DFT results

crystal; symmetry; case; functional; result
Ta3W; Fm-3m; on the lattice of V3W; DFT-PBEsol; "lowest optical phonon frequency at Γ (imaginary shown as negative) 216.5 cm⁻¹; λ 0.441; electronic mean free path at room temperature 11.65 nm"
Al3P2As; Immm; -; GFN1-xTB (tight binding); lowest optical phonon frequency at Γ (imaginary shown as negative) 124.4 cm⁻¹
V3RuN; Pm-3m; -; PET-MAD-S 1.6 (machine-learned potential); lowest optical phonon frequency at Γ (imaginary shown as negative) 186.3 cm⁻¹
2H-tantalum diselenide; P63/mmc; +2.25% shear strain between [1-100] and [0001]; rVV10; lowest optical phonon frequency at Γ (imaginary shown as negative) 15.55 cm⁻¹
TaCo2B2; I4/mmm; -0.75% biaxial strain in the (110) plane; SevenNet-l3i5 (machine-learned potential); lowest optical phonon frequency at Γ (imaginary shown as negative) 144.9 cm⁻¹
InGa6P7; Imm2; -; DFT-PBEsol; "lowest optical phonon frequency at Γ (imaginary shown as negative) 57.02 cm⁻¹; average ε_∞ 10.80; n_∞ (orientational average) 3.286"
MgCd3Zn2Se6; P3m1; -; DFT (r2SCAN); "lowest optical phonon frequency at Γ (imaginary shown as negative) 23.48 cm⁻¹; average lattice thermal conductivity at room temperature 4.447 W/m·K; in-plane (⊥ c) lattice thermal conductivity at room temperature 5.065 W/m·K; isotropic average of the lattice thermal conductivity tensor at room temperature in the absence of isotopic disorder 4.563 W/m·K"
Mg2NaInSe4; Cm; -; PET-MAD-S 1.6 (machine-learned potential); lowest optical phonon frequency at Γ (imaginary shown as negative) 32.81 cm⁻¹
Fr2NbOF5; I4mm; -3% uniaxial strain along [100]; DFT-PBEsol; "lowest optical phonon frequency at Γ (imaginary shown as negative) 11.65 cm⁻¹; average ε_∞ 2.364; n_∞ (orientational average) 1.537"
LaHg3Al; I4mm; -; DFT (r2SCAN); lowest optical phonon frequency at Γ (imaginary shown as negative) 33.92 cm⁻¹
Ga2AlN2As; P3m1; -; PET-MAD-S 1.6 (machine-learned potential); lowest optical phonon frequency at Γ (imaginary shown as negative) 88.29 cm⁻¹
CsAgAsCl6; C2; -; DFT (r2SCAN); lowest optical phonon frequency at Γ (imaginary shown as negative) 23.56 cm⁻¹